DFT results

At the r2SCAN+rVV10 level, ordered CdTe0.2S0.8 (P3m1) shows a formation energy from the elements of -0.70 eV per atom.

At the DFT-r2SCAN level, Au4PtMg2 (I4/mmm) shows a formation energy from the elements of -0.48 eV per atom.

At the SCAN+rVV10 level, Ba2SbNbO6 (C2/m) shows a formation energy from the elements of -2.78 eV per atom.

At the r2SCAN+rVV10 level, LaPb2KCl8 (Pmmm) shows a formation energy from the elements of -2.04 eV per atom.